Ag2ZnSiSe4 [I-4] by PET-OMat-S (machine-learned potential) => volume of the conventional unit cell 398.5 Å³, number of atoms in the cell 16
GaAl2NP2 [P3m1] by PET-MAD-S 1.6+D3(BJ) (machine-learned potential) => volume of the conventional unit cell (Z = 1) 100.1 Å³, volume per atom 16.68 Å³
YSc2Al2N5 [Cm] by PET-OMAD-S+D3(BJ) (machine-learned potential) => volume of the conventional unit cell 210.0 Å³, number of formula units Z 2
chalcopyrite copper gallium telluride by DFT (PBEsol) => volume of the conventional unit cell 428.1 Å³, number of atoms in the cell 16
orthorhombic Ti8Pb3Ge [Imm2] by DFT (r2SCAN) => volume of the conventional unit cell 435.7 Å³, number of formula units Z 2, volume per atom 18.16 Å³
monoclinic In2Ga2P3Sb [Pm] by DFT (PBEsol) => volume of the conventional unit cell 197.1 Å³, number of atoms in the cell 8, volume per atom 24.63 Å³
monoclinic NaGeH [P21/m] by DFT (PBEsol) => volume of the conventional unit cell 103.7 Å³, number of formula units Z 2
tetragonal Mg2Pd2PtBi [P4/nmm] by DFT (r2SCAN) => volume of the conventional unit cell (Z = 2) 220.1 Å³
tetragonal Eu4MnS5 [I4] by DFT (PBE) => volume of the conventional unit cell 473.6 Å³, number of formula units Z 2, volume per atom 23.68 Å³
orthorhombic BaSrAu3 [Amm2] by MACE-MPA-0 (machine-learned potential) => volume of the conventional unit cell (20 atoms) 604.3 Å³, volume per atom 30.22 Å³
orthorhombic Ni2Cu3 [Immm] by MACE-MPA-0 (machine-learned potential) => volume of the conventional unit cell (10 atoms) 114.9 Å³
rhombohedral Ge2Sc4Se3Te5 [R3m] by optB88-vdW => volume of the conventional unit cell (hexagonal axes) 1247 Å³, number of formula units Z 3, volume per atom 29.68 Å³
AgHfS2 [R3m] by revPBE => volume of the conventional unit cell (hexagonal axes, Z = 3) 241.6 Å³
CaMg2In4 [I4/mmm] by DFT (r2SCAN) => volume of the conventional unit cell (14 atoms) 348.7 Å³
monoclinic silicon disulfide [Cc] by DFT (PBEsol) => volume of the conventional unit cell (24 atoms) 550.6 Å³
tetragonal Rb2SrIn [P4/mmm] by mBEEF => volume of the conventional unit cell 232.8 Å³, number of atoms in the cell 4